crystal & space group & method & remark & volume of the conventional unit cell (20 atoms) [Å³] \\
\hline
tetragonal Mg4CuO5 & I4/m & PBEsol & doubtful & 186.5 \\